At the VASP (PBEsol) level, GaAs, doped with 10^18.9 cm⁻³ Mg and 10^18.8 cm⁻³ Te, grown at 1000 °C with anion share 0.65 and 10^−1 bar of hydrogen, annealed at 475 °C shows a log₁₀(p/cm⁻³) of 18.21, an acceptor ionization energy of 0.0202 eV, a log10 of the compensating charge concentration in cm⁻³ of 18.78 and a supersaturation (μ − μ_sat) of -0.179 eV.

At the DFT code (r2SCAN) level, lithium-doped SnS with a dopant concentration of 10^18.5 cm⁻³, annealed at 250 °C after growth at 350 °C, an anion share of 1 and a hydrogen partial pressure of 10^−2 bar (remark: hydrogen from H2 or its compound with the anion, whichever gives it the lower chemical potential) shows a log₁₀(p/cm⁻³) of 19.63, a decimal logarithm of the solubility in atoms per cubic centimetre of 20.27 and a supersaturation (μ − μ_sat) of -0.353 eV.

According to VASP (PBEsol with hybrid band edges), Mg-doped CuGaSe₂ (10^19 cm⁻³) grown at 850 °C with an anion share of 1 and a Cu share of 1 has a log₁₀(p/cm⁻³) of 18.37 and an acceptor ionization energy of 0.0408 eV.

According to VASP (PBEsol with hybrid band edges), GaSe doped with phosphorus (10^17.25 cm⁻³) and oxygen (10^16 cm⁻³) at a growth temperature of 710 °C and an anion share of 1 has a log₁₀(p/cm⁻³) of 15.11, an acceptor ionization energy of 0.273 eV, a log10 of the compensating charge concentration in cm⁻³ of 16.43 and a supersaturation (μ − μ_sat) of 0.0342 eV.

According to VASP (PBEsol with hybrid band edges), beryllium-doped GaSb with a dopant concentration of 10^20.28 cm⁻³, annealed at 550 °C after growth at 700 °C, an anion share of 0.65 and a hydrogen partial pressure of 10^−0.5 bar has a log₁₀(p/cm⁻³) of 20.28, a log10 of the compensating charge concentration in cm⁻³ of 17.71, a decimal logarithm of the solubility in atoms per cubic centimetre of 19.97 and a supersaturation (μ − μ_sat) of 0.172 eV.

According to VASP (PBEsol with hybrid band edges), gallium-doped germanium grown at 575 °C with a dopant concentration of 10^18.1 cm⁻³ has a log₁₀(p/cm⁻³) of 18.10 and a supersaturation (μ − μ_sat) of -0.848 eV.

According to VASP (PBEsol with hybrid band edges), Si, doped with 10^19.45 cm⁻³ B, grown at 1200 °C has a log₁₀(p/cm⁻³) of 19.45, an acceptor ionization energy of 0.0274 eV and a supersaturation (μ − μ_sat) of -0.256 eV.

At the VASP (PBEsol with hybrid band edges) level, GaSb, doped with 10^20.22 cm⁻³ Zn, grown at 700 °C with anion share 0.61 shows a log₁₀(p/cm⁻³) of 20.22, an acceptor ionization energy of 0.0107 eV, a log10 of the compensating charge concentration in cm⁻³ of 17.49 and a supersaturation (μ − μ_sat) of -0.0937 eV.